Calculated properties

[an independent-particle absorption spectrum (r2SCAN+U, shifted to HSE06's gap)] vanadium monoxide in Pmmn, gap: HSE06, wavelength: 589, thickness: 500: calculated height of the onset of absorption above the band gap = 0.63 eV, refractive index at 589 nm = 2.38, birefringence at 589 nm = 0.116